Computed values

At the GGA-PBEsol level, CdIn2Se4 (cadmium indium selenide) (space group I-42m) shows a cell volume of 391.5 Å³ and a number of atoms in the cell of 14.
At the r²SCAN level, CaMnZnP2 (space group P2/m) shows a cell volume (10 atoms) of 191.9 Å³.
According to r²SCAN, Fe3Si (space group Fm-3m) has a cell volume (Z = 4) of 178.1 Å³.
At the GGA-PBEsol level, Hf3Ga2 (space group P4/mbm) shows a cell volume of 186.9 Å³ and a number of atoms in the cell of 10.
At the GGA-PBEsol level, Rb3LaIrO6 (space group R-3c) shows a cell volume (hexagonal axes) of 1205 Å³, a number of atoms in the cell of 66 and a volume per atom of 18.26 Å³.
According to r²SCAN, CdCu6In (space group P-6m2) has a cell volume of 109.8 Å³ and a number of atoms in the cell of 8.
According to r2SCAN+rVV10, Zr(SeO3)2 (zirconium selenite) (space group R-3) has a cell volume (hexagonal axes) of 437.9 Å³ and a number of atoms in the cell of 27.
According to r²SCAN, VNi2Rh6 (space group C2/m) has a cell volume (Z = 2) of 233.6 Å³.
At the optPBE-vdW level, HfZr2Al (space group P4/mmm) shows a cell volume (4 atoms) of 83.62 Å³.
At the r²SCAN level, MgCuPtZn3 (space group Amm2) shows a cell volume (12 atoms) of 184.7 Å³ and a volume per atom of 15.39 Å³.
According to SCAN, Fe3Al (space group Fm-3m) (remark: doubtful) has a cell volume of 190.3 Å³, a number of formula units Z of 4 and a volume per atom of 11.89 Å³.
At the GGA-PBEsol level, NbW4 (space group I4/mmm) shows a cell volume (Z = 2) of 160.0 Å³.
According to r²SCAN, Pd4CuGaAs (space group P4/mmm) has a cell volume (Z = 1) of 105.3 Å³.
At the r²SCAN level, BaRh6Si4 (space group P-6m2) shows a cell volume of 166.1 Å³, a number of formula units Z of 1 and a volume per atom of 15.10 Å³.
According to GGA-PBE, In2Ga2PAs3 (space group C2) has a cell volume of 411.4 Å³ and a number of formula units Z of 2.
At the HSE level, Mg2IrCuN2 (space group Pmmm) shows a cell volume (6 atoms) of 81.25 Å³.
According to rigid-ion Morse (force field), LiAlSiGeO6 (space group C2) has a cell volume of 412.3 Å³, a number of atoms in the cell of 40 and a volume per atom of 10.31 Å³.
At the PBE+D3(BJ) level, ScSb3Se2Te4 (space group Pm) shows a cell volume of 289.9 Å³, a number of formula units Z of 1 and a volume per atom of 28.99 Å³.
At the r²SCAN level, RuNi (space group R-3m) shows a cell volume (hexagonal axes) of 73.01 Å³ and a number of atoms in the cell of 6.
At the GGA-PBEsol level, HfZr2NbSi4 (space group Pmmm) shows a cell volume (Z = 1) of 135.0 Å³.
At the HISS level, rock-salt titanium(III) nitride shows a cell volume of 73.71 Å³, a number of atoms in the cell of 8 and a volume per atom of 9.213 Å³.
According to r²SCAN, Zn2PCl (space group I-42d) has a cell volume (Z = 4) of 350.1 Å³.
According to SevenNet-0 (machine-learned potential), In4AlP4As (space group Cm) has a cell volume (20 atoms) of 513.7 Å³.
At the GGA-PBE level, KBaNbSe4 (space group P21/m) shows a cell volume (14 atoms) of 488.3 Å³.